Computed values

Q: What does HSE06 give for AlCu2GaO4 (P-3m1)?
A: The frequency of the highest optical mode at Γ calculated with the HSE06 hybrid functional, neglecting LO–TO splitting is 803 cm-1, the IR intensity of the strongest mode (HSE06) is 1963 km/mol per formula unit, the total IR intensity per unit volume (HSE06) is 55.69 km/mol per Å³, the HSE06 intensity of the strongest IR band as a share of the total IR intensity is 42 % and the position of the strongest IR peak (HSE06) is 454 cm-1.